{"compound": "triiron aluminide (Fe3Al)", "space_group": "Fm-3m", "system": "biaxial ε∥ = +1%, (001) plane", "method": "HSE06", "remark": "doubtful: the run may have ended in a false, metastable or unconverged electronic or spin state", "softest optical mode frequency at q = 0 (negative if unstable) [cm-1]": 94.67}